DFT results

Formula; Symmetry; System; Functional; Remark; Result
Y2ScN3; P-3m1; holes; HSE06+SOC; -; "Seebeck coefficient α for a doping density of 1e+18/cm³ at 600 K 595 uV/K; Seebeck coefficient α for a doping density of 1e+19/cm³ at 600 K 398 uV/K; Seebeck coefficient α for a doping density of 1e+20/cm³ at 600 K 215 uV/K; Seebeck coefficient α for a doping density of 1e+21/cm³ at 600 K 77 uV/K"
Na2Pd(SeO4)2; P-1, no. 2; conduction electrons; HSE06+SOC; The electrons are so heavy that they may hop rather than move in bands, which the calculation assumes; "Seebeck coefficient α for a doping density of 1e+18/cm³ at 600 K -782 uV/K; Seebeck coefficient α for a doping density of 1e+19/cm³ at 600 K -584 uV/K; Seebeck coefficient α for a doping density of 1e+20/cm³ at 600 K -385 uV/K; Seebeck coefficient α for a doping density of 1e+21/cm³ at 600 K -185 uV/K"
Ba(PF6)F; P-1, no. 2; conduction electrons; HSE06+SOC; -; "Seebeck coefficient α for a doping density of 1e+18/cm³ at 600 K -518 uV/K; Seebeck coefficient α for a doping density of 1e+19/cm³ at 600 K -321 uV/K; Seebeck coefficient α for a doping density of 1e+20/cm³ at 600 K -142 uV/K"
LaGaOSe2; Pca21; electrons; r2SCAN+SOC; -; "Seebeck coefficient α for a doping density of 1e+18/cm³ at 600 K -611 uV/K; Seebeck coefficient α for a doping density of 1e+19/cm³ at 600 K -413 uV/K; Seebeck coefficient α for a doping density of 1e+20/cm³ at 600 K -218 uV/K; Seebeck coefficient α for a doping density of 1e+21/cm³ at 600 K -71 uV/K"
BaAu2SnS4; C222_1, no. 20; conduction electrons; r2SCAN+SOC; The undoped crystal's own electrons and holes change the coefficient by 10 μV/K or more up to 10¹⁸ per cm³ at 900 K, and the second set's often at heavier doping and lower temperature too. Those values hang on the gap, and on giving electrons and holes the same relaxation time. r2SCAN usually makes a gap too narrow. HSE06 gives these bands a gap of 1.40 eV; "Seebeck coefficient α for a doping density of 1e+18/cm³ at 600 K -470 uV/K; Seebeck coefficient α for a doping density of 1e+19/cm³ at 600 K -276 uV/K; Seebeck coefficient α for a doping density of 1e+20/cm³ at 600 K -113 uV/K; Seebeck coefficient α for a doping density of 1e+21/cm³ at 600 K -39 uV/K"
Ag3PS4; Pmn21; electrons; r2SCAN+SOC; -; "Seebeck coefficient α for a doping density of 1e+18/cm³ at 600 K -408 uV/K; Seebeck coefficient α for a doping density of 1e+19/cm³ at 600 K -218 uV/K; Seebeck coefficient α for a doping density of 1e+20/cm³ at 600 K -76 uV/K"
Al2MoO6; P42/mnm; electrons; r2SCAN+SOC; The undoped crystal's own electrons and holes change the coefficient by 10 μV/K or more up to 10¹⁸ per cm³ at 900 K, and the second set's often at heavier doping and lower temperature too. Those values hang on the gap, and on giving electrons and holes the same relaxation time. r2SCAN usually makes a gap too narrow. HSE06 gives these bands a gap of 2.21 eV; "Seebeck coefficient α for a doping density of 1e+18/cm³ at 600 K -620 uV/K; Seebeck coefficient α for a doping density of 1e+19/cm³ at 600 K -422 uV/K; Seebeck coefficient α for a doping density of 1e+20/cm³ at 600 K -231 uV/K; Seebeck coefficient α for a doping density of 1e+21/cm³ at 600 K -85 uV/K"
Ba3W2O9; R-3c, no. 167; holes in the valence band; r2SCAN+SOC; The holes are so heavy that they may hop rather than move in bands, which the calculation assumes; "Seebeck coefficient α for a doping density of 1e+18/cm³ at 600 K 744 uV/K; Seebeck coefficient α for a doping density of 1e+19/cm³ at 600 K 546 uV/K; Seebeck coefficient α for a doping density of 1e+20/cm³ at 600 K 347 uV/K; Seebeck coefficient α for a doping density of 1e+21/cm³ at 600 K 151 uV/K"
CsPO2F2; Pnma, no. 62; holes in the valence band; HSE06+SOC; The holes are so heavy that they may hop rather than move in bands, which the calculation assumes; "Seebeck coefficient α for a doping density of 1e+18/cm³ at 600 K 830 uV/K; Seebeck coefficient α for a doping density of 1e+19/cm³ at 600 K 632 uV/K; Seebeck coefficient α for a doping density of 1e+20/cm³ at 600 K 433 uV/K; Seebeck coefficient α for a doping density of 1e+21/cm³ at 600 K 232 uV/K"
FeAs4; C2/m, no. 12; holes in the valence band; r2SCAN+SOC; The undoped crystal's own electrons and holes change the coefficient by 10 μV/K or more up to 10¹⁸ per cm³ at 300 K, up to 10¹⁹ at 600 K and up to 10²⁰ at 900 K, and the second set's often at heavier doping and lower temperature too. Those values hang on the gap, and on giving electrons and holes the same relaxation time. r2SCAN usually makes a gap too narrow. HSE06 gives these bands a gap of 0.66 eV; "Seebeck coefficient α for a doping density of 1e+18/cm³ at 600 K 134 uV/K; Seebeck coefficient α for a doping density of 1e+19/cm³ at 600 K 254 uV/K; Seebeck coefficient α for a doping density of 1e+20/cm³ at 600 K 145 uV/K; Seebeck coefficient α for a doping density of 1e+21/cm³ at 600 K 67 uV/K"
CuPt-type InGaAs2; -; holes in the valence band; r2SCAN+SOC; The undoped crystal's own electrons and holes change the coefficient by 10 μV/K or more up to 10¹⁸ per cm³ at 300 K, up to 10¹⁹ at 600 K and up to 10¹⁹ at 900 K, and the second set's often at heavier doping and lower temperature too. Those values, of which some even have their sign reversed, hang on the gap, and on giving electrons and holes the same relaxation time. r2SCAN usually makes a gap too narrow. HSE06 gives these bands a gap of 0.38 eV; "Seebeck coefficient α for a doping density of 1e+18/cm³ at 600 K -48 uV/K; Seebeck coefficient α for a doping density of 1e+19/cm³ at 600 K 243 uV/K; Seebeck coefficient α for a doping density of 1e+20/cm³ at 600 K 174 uV/K; Seebeck coefficient α for a doping density of 1e+21/cm³ at 600 K 71 uV/K"
ScAlCO; R-3m; electrons; r2SCAN+SOC; The undoped crystal's own electrons and holes change the coefficient by 10 μV/K or more up to 10¹⁸ per cm³ at 600 K and up to 10¹⁹ at 900 K, and the second set's often at heavier doping and lower temperature too. Those values hang on the gap, and on giving electrons and holes the same relaxation time. r2SCAN usually makes a gap too narrow. HSE06 gives these bands a gap of 1.18 eV; "Seebeck coefficient α for a doping density of 1e+18/cm³ at 600 K -506 uV/K; Seebeck coefficient α for a doping density of 1e+19/cm³ at 600 K -441 uV/K; Seebeck coefficient α for a doping density of 1e+20/cm³ at 600 K -249 uV/K; Seebeck coefficient α for a doping density of 1e+21/cm³ at 600 K -80 uV/K"
BaCa2BiAs; P4mm, no. 99; holes in the valence band; r2SCAN+SOC; -; "Seebeck coefficient α for a doping density of 1e+18/cm³ at 600 K 648 uV/K; Seebeck coefficient α for a doping density of 1e+19/cm³ at 600 K 451 uV/K; Seebeck coefficient α for a doping density of 1e+20/cm³ at 600 K 260 uV/K; Seebeck coefficient α for a doping density of 1e+21/cm³ at 600 K 101 uV/K"
Ca3Te2Se; Immm, no. 71; holes in the valence band; r2SCAN+SOC; -; "Seebeck coefficient α for a doping density of 1e+18/cm³ at 600 K 507 uV/K; Seebeck coefficient α for a doping density of 1e+19/cm³ at 600 K 314 uV/K; Seebeck coefficient α for a doping density of 1e+20/cm³ at 600 K 156 uV/K; Seebeck coefficient α for a doping density of 1e+21/cm³ at 600 K 54 uV/K"
Na2MgB4N4H20; I4_1/a, no. 88; holes in the valence band; HSE06+SOC; The holes are so heavy that they may hop rather than move in bands, which the calculation assumes; "Seebeck coefficient α for a doping density of 1e+18/cm³ at 600 K 812 uV/K; Seebeck coefficient α for a doping density of 1e+19/cm³ at 600 K 614 uV/K; Seebeck coefficient α for a doping density of 1e+20/cm³ at 600 K 415 uV/K; Seebeck coefficient α for a doping density of 1e+21/cm³ at 600 K 216 uV/K"
Sr3Ga2N4; Pnna, no. 52; holes in the valence band; r2SCAN+SOC; -; "Seebeck coefficient α for a doping density of 1e+18/cm³ at 600 K 811 uV/K; Seebeck coefficient α for a doping density of 1e+19/cm³ at 600 K 613 uV/K; Seebeck coefficient α for a doping density of 1e+20/cm³ at 600 K 415 uV/K; Seebeck coefficient α for a doping density of 1e+21/cm³ at 600 K 217 uV/K"
MgAgAs-type LuNiSb; -; conduction electrons; r2SCAN+SOC; The undoped crystal's own electrons and holes change the coefficient by 10 μV/K or more up to 10¹⁸ per cm³ at 300 K, up to 10¹⁹ at 600 K and up to 10²⁰ at 900 K, and the second set's often at heavier doping and lower temperature too. Those values, of which some even have their sign reversed, hang on the gap, and on giving electrons and holes the same relaxation time. HSE06 gives these bands a gap of 0.31 eV; "Seebeck coefficient α for a doping density of 1e+18/cm³ at 600 K 38 uV/K; Seebeck coefficient α for a doping density of 1e+19/cm³ at 600 K -178 uV/K; Seebeck coefficient α for a doping density of 1e+20/cm³ at 600 K -280 uV/K; Seebeck coefficient α for a doping density of 1e+21/cm³ at 600 K -107 uV/K"
behierite (TaBO4); -; conduction electrons; HSE06+SOC; -; "Seebeck coefficient α for a doping density of 1e+18/cm³ at 600 K -847 uV/K; Seebeck coefficient α for a doping density of 1e+19/cm³ at 600 K -648 uV/K; Seebeck coefficient α for a doping density of 1e+20/cm³ at 600 K -450 uV/K; Seebeck coefficient α for a doping density of 1e+21/cm³ at 600 K -250 uV/K"
BaAuSeF; Cmme, no. 67; holes in the valence band; HSE06+SOC; -; "Seebeck coefficient α for a doping density of 1e+18/cm³ at 600 K 525 uV/K; Seebeck coefficient α for a doping density of 1e+19/cm³ at 600 K 327 uV/K; Seebeck coefficient α for a doping density of 1e+20/cm³ at 600 K 133 uV/K; Seebeck coefficient α for a doping density of 1e+21/cm³ at 600 K 54 uV/K"
YAlTiO5; Pbam, no. 55; holes in the valence band; r2SCAN+SOC; The holes are so heavy that they may hop rather than move in bands, which the calculation assumes; "Seebeck coefficient α for a doping density of 1e+18/cm³ at 600 K 823 uV/K; Seebeck coefficient α for a doping density of 1e+19/cm³ at 600 K 624 uV/K; Seebeck coefficient α for a doping density of 1e+20/cm³ at 600 K 426 uV/K; Seebeck coefficient α for a doping density of 1e+21/cm³ at 600 K 229 uV/K"
Zr6O11; Pmm2; electrons; HSE06+SOC; -; "Seebeck coefficient α for a doping density of 1e+18/cm³ at 600 K -658 uV/K; Seebeck coefficient α for a doping density of 1e+19/cm³ at 600 K -459 uV/K; Seebeck coefficient α for a doping density of 1e+20/cm³ at 600 K -262 uV/K; Seebeck coefficient α for a doping density of 1e+21/cm³ at 600 K -78 uV/K"
Sr2ZnO3; Pnma, no. 62; holes in the valence band; r2SCAN+SOC; -; "Seebeck coefficient α for a doping density of 1e+18/cm³ at 600 K 780 uV/K; Seebeck coefficient α for a doping density of 1e+19/cm³ at 600 K 582 uV/K; Seebeck coefficient α for a doping density of 1e+20/cm³ at 600 K 385 uV/K; Seebeck coefficient α for a doping density of 1e+21/cm³ at 600 K 198 uV/K"
TlC3H2Se; P-1; electrons; HSE06+SOC; -; "Seebeck coefficient α for a doping density of 1e+18/cm³ at 600 K -589 uV/K; Seebeck coefficient α for a doping density of 1e+19/cm³ at 600 K -394 uV/K; Seebeck coefficient α for a doping density of 1e+20/cm³ at 600 K -222 uV/K; Seebeck coefficient α for a doping density of 1e+21/cm³ at 600 K -97 uV/K"
Ag5(PO4)Se; P4/nmm, no. 129; conduction electrons; HSE06+SOC; -; "Seebeck coefficient α for a doping density of 1e+18/cm³ at 600 K -439 uV/K; Seebeck coefficient α for a doping density of 1e+19/cm³ at 600 K -246 uV/K; Seebeck coefficient α for a doping density of 1e+20/cm³ at 600 K -92 uV/K"
V2O5; P2_1/c, no. 14; conduction electrons; HSE06+SOC; -; "Seebeck coefficient α for a doping density of 1e+18/cm³ at 600 K -668 uV/K; Seebeck coefficient α for a doping density of 1e+19/cm³ at 600 K -471 uV/K; Seebeck coefficient α for a doping density of 1e+20/cm³ at 600 K -282 uV/K; Seebeck coefficient α for a doping density of 1e+21/cm³ at 600 K -129 uV/K"
LaYZr2O7; Imma, no. 74; holes in the valence band; r2SCAN+SOC; -; "Seebeck coefficient α for a doping density of 1e+18/cm³ at 600 K 788 uV/K; Seebeck coefficient α for a doping density of 1e+19/cm³ at 600 K 590 uV/K; Seebeck coefficient α for a doping density of 1e+20/cm³ at 600 K 392 uV/K; Seebeck coefficient α for a doping density of 1e+21/cm³ at 600 K 197 uV/K"
Mg3MoO6; R3; holes; HSE06+SOC; -; "Seebeck coefficient α for a doping density of 1e+18/cm³ at 600 K 806 uV/K; Seebeck coefficient α for a doping density of 1e+19/cm³ at 600 K 608 uV/K; Seebeck coefficient α for a doping density of 1e+20/cm³ at 600 K 411 uV/K; Seebeck coefficient α for a doping density of 1e+21/cm³ at 600 K 224 uV/K"
Hf3Ni4Sb4; I-42m; electrons; r2SCAN+SOC; The undoped crystal's own electrons and holes change the coefficient by 10 μV/K or more up to 10¹⁸ per cm³ at 600 K and up to 10¹⁹ at 900 K, and the second set's often at heavier doping and lower temperature too. Those values hang on the gap, and on giving electrons and holes the same relaxation time. HSE06 gives these bands a gap of 0.84 eV; "Seebeck coefficient α for a doping density of 1e+18/cm³ at 600 K -632 uV/K; Seebeck coefficient α for a doping density of 1e+19/cm³ at 600 K -466 uV/K; Seebeck coefficient α for a doping density of 1e+20/cm³ at 600 K -271 uV/K; Seebeck coefficient α for a doping density of 1e+21/cm³ at 600 K -106 uV/K"
sodalite-type Ca4Al6O12Te; -; conduction electrons; HSE06+SOC; -; "Seebeck coefficient α for a doping density of 1e+18/cm³ at 600 K -464 uV/K; Seebeck coefficient α for a doping density of 1e+19/cm³ at 600 K -269 uV/K; Seebeck coefficient α for a doping density of 1e+20/cm³ at 600 K -104 uV/K"
Ag3Bi3SnSe8; R-3m; holes; HSE06+SOC; -; "Seebeck coefficient α for a doping density of 1e+18/cm³ at 600 K 335 uV/K; Seebeck coefficient α for a doping density of 1e+19/cm³ at 600 K 414 uV/K; Seebeck coefficient α for a doping density of 1e+20/cm³ at 600 K 236 uV/K; Seebeck coefficient α for a doping density of 1e+21/cm³ at 600 K 106 uV/K"
LiMgAs; F-43m, no. 216; holes in the valence band; HSE06+SOC; -; "Seebeck coefficient α for a doping density of 1e+18/cm³ at 600 K 628 uV/K; Seebeck coefficient α for a doping density of 1e+19/cm³ at 600 K 431 uV/K; Seebeck coefficient α for a doping density of 1e+20/cm³ at 600 K 244 uV/K; Seebeck coefficient α for a doping density of 1e+21/cm³ at 600 K 103 uV/K"
rhombohedral CsPbF3; -; holes in the valence band; HSE06+SOC; -; "Seebeck coefficient α for a doping density of 1e+18/cm³ at 600 K 530 uV/K; Seebeck coefficient α for a doping density of 1e+19/cm³ at 600 K 334 uV/K; Seebeck coefficient α for a doping density of 1e+20/cm³ at 600 K 152 uV/K; Seebeck coefficient α for a doping density of 1e+21/cm³ at 600 K 51 uV/K"